DFT results

We ran r2SCAN meta-GGA on Hg4Ca3Po [R3m] and found that its net magnetic moment is 0.00 μB per formula unit. When PtY2As2 [Ibam] is calculated with r2SCAN meta-GGA, the net magnetic moment is 0.00 μB per formula unit. When AuV2Ti [P4_2/mmc] is calculated with r2SCAN meta-GGA, the net magnetic moment is 0.00 μB per formula unit. We ran revPBE on Ni6CoMn [P4/mmm] and found that its net magnetic moment is 9.12 μB per formula unit. We ran r2SCAN meta-GGA on Ir2VTeSe5 [Cm] (remark: another spin order may be lower) and found that its net magnetic moment is 2.05 μB per formula unit. When D022 vanadium trialuminide [I4/mmm] is calculated with r²SCAN+rVV10, the net magnetic moment is 0.00 μB per formula unit. When HgGaAlSe4 [I-4] is calculated with r²SCANh, the net magnetic moment is 0.00 μB per formula unit. When BaIr3Ge2 [P6/mmm] is calculated with r2SCAN meta-GGA, the net magnetic moment is 0.00 μB per formula unit.